Formula & Space group & Case & Theory & Average lattice thermal conductivity at 300 K (BTE, r2SCAN) with the atomic mass of one element changed [W m⁻¹ K⁻¹] & Phonon thermal conductivity κph in the highest-κ direction at 300 K, from the Boltzmann equation with r2SCAN and a modified mass for one element [W m⁻¹ K⁻¹] & r2SCAN BTE phonon thermal conductivity κph in the direction of poorest heat conduction at 300 K, with one element assigned a different mass [W m⁻¹ K⁻¹] & κL,max/κL,min at 300 K (r²SCAN, BTE, mass of one element modified) & Isotopically pure average lattice thermal conductivity at 300 K (r2SCAN, BTE, one element's mass changed) [W m⁻¹ K⁻¹] & Average phonon linewidth-to-frequency ratio at 300 K from the r2SCAN Boltzmann transport equation with the mass of one element modified [%] \\
\hline
WTe3O12 & P-1 & temperature: 300, mass of: W, mass: 127.6 & Boltzmann equation in r2SCAN+rVV10, with W's mass set to 127.6 & 37.03 & 43.75 & 32.40 & 1.35 & 37.82 & 0.90 \\
AlLuO3 perovskite & - & temperature: 300, mass of: Lu, mass: 40.0 & Boltzmann equation in r2SCAN, with Lu's mass set to 40 & 13.58 & 14.44 & 12.28 & 1.18 & 13.62 & 1.00 \\